cubic BaTiO3 (space group Pm-3m) by HSE => unit-cell volume 62.99 Å³, number of formula units Z 1, volume per atom 12.60 Å³